Computed values

AuCs in Pm-3m, no. 221 / PET-OMAD-S (machine-learned potential) / unit cell volume 71.94 Å³ / number of atoms in the cell 2 / volume per atom 35.97 Å³
ordered Y2S0.5Te2.5 in C2/m, no. 12 / GGA-PBEsol / unit cell volume (20 atoms) 621.2 Å³
Sr2FeO3Br in P4/nmm, no. 129 / GGA-PBE / unit cell volume 255.8 Å³ / number of atoms in the cell 14
Mo4SiCN2 in Pmm2, no. 25 / PET-OMat-S (machine-learned potential) / unit cell volume 91.84 Å³ / number of atoms in the cell 8
NaGaIBr in Cmcm, no. 63 / r2SCAN+rVV10 / unit cell volume 473.3 Å³ / number of formula units Z 4
Zr2CoAl8 in P4/mmm, no. 123 / SCAN / unit cell volume 178.5 Å³ / number of atoms in the cell 11
MnCuGa in P63/mmc, no. 194 / r²SCAN (remark: doubtful) / unit cell volume (Z = 2) 81.41 Å³
K2MgSiS4 in C2 / r²SCAN / unit cell volume 433.3 Å³ / number of formula units Z 2 / volume per atom 27.08 Å³
Hg3PClI2 in Pm / DFT-LDA / unit cell volume 199.7 Å³ / number of atoms in the cell 7 / volume per atom 28.53 Å³
Ag3Co3MnO8 in R-3m / PBE+U / unit cell volume (hexagonal axes, Z = 3) 506.7 Å³
ordered GaP0.5As0.5 in P3m1, no. 156 / PET-MAD-S 1.6 (machine-learned potential) / unit cell volume (4 atoms) 86.02 Å³
BaBiSe3 in P212121, no. 19 / r²SCAN / unit cell volume 1249 Å³ / number of atoms in the cell 40 / volume per atom 31.22 Å³
LiBaN in I4/mmm, no. 139 / r2SCAN+rVV10 / unit cell volume (12 atoms) 248.0 Å³ / volume per atom 20.67 Å³
Sr3ZrV2O9 in C2, no. 5 / r2SCAN+U / unit cell volume 371.1 Å³ / number of atoms in the cell 30
Cd4Cu in I4/mmm / PET-OMat-S (machine-learned potential) / unit cell volume 199.9 Å³ / number of formula units Z 2
ordered Hf0.25Ti0.75N in C2/m, no. 12 / PET-MAD-S 1.6 (machine-learned potential) / unit cell volume (16 atoms) 161.3 Å³
silver aluminium selenide in P42/m, no. 84 / r²SCAN / unit cell volume (Z = 2) 240.2 Å³ / volume per atom 30.02 Å³
Mn4CoRh7Al4 in P-43m, no. 215 / SevenNet-0 (machine-learned potential) / unit cell volume 218.1 Å³ / number of atoms in the cell 16 / volume per atom 13.63 Å³
CrMn2Cl6 in C2/m, no. 12 / r2SCAN+rVV10 / unit cell volume 402.8 Å³ / number of formula units Z 2 / volume per atom 22.38 Å³
Zr3GeO8 in Pmmm, no. 47 / SevenNet-0 (machine-learned potential) / unit cell volume (12 atoms) 150.1 Å³ / volume per atom 12.51 Å³
Ti2FeAl3 in P63/mmc, no. 194 / MACE-MPA-0 (machine-learned potential) / unit cell volume 179.9 Å³ / number of formula units Z 2
Ca6SnSiO2 in Fm-3m, no. 225 / GGA-PBEsol / unit cell volume 844.5 Å³ / number of formula units Z 4 / volume per atom 21.11 Å³
KNiF2Cl2 in P4/mmm / PET-OMat-S (machine-learned potential) / unit cell volume 120.0 Å³ / number of formula units Z 1
Y2Re2CSi2 in C2/m, no. 12 / r²SCAN / unit cell volume 239.8 Å³ / number of atoms in the cell 14
α-yttrium trialuminide / r²SCAN / unit cell volume 157.0 Å³ / number of atoms in the cell 8
Rb2CrMo3O12 in R-3m / PBE+U / unit cell volume (hexagonal axes, 54 atoms) 808.4 Å³
SrNi4O7 in C2/c, no. 15 / PBE+U / unit cell volume (Z = 4) 685.9 Å³
ThCd2 in P6/mmm, no. 191 / PET-MAD-S 1.6 (machine-learned potential) / unit cell volume (3 atoms) 75.55 Å³
NbCr5 in Cmmm, no. 65 / GGA-PBEsol / unit cell volume 146.9 Å³ / number of atoms in the cell 12
Bi2Sb2Te3 in R-3m / r2SCAN+rVV10 / unit cell volume (hexagonal axes) 708.8 Å³ / number of atoms in the cell 21 / volume per atom 33.75 Å³
SrSnSe2 in Pm / r2SCAN+rVV10 / unit cell volume (Z = 1) 117.6 Å³
BeCd3Te4 in P-43m / PET-MAD-S 1.6 (machine-learned potential) / unit cell volume 251.9 Å³ / number of formula units Z 1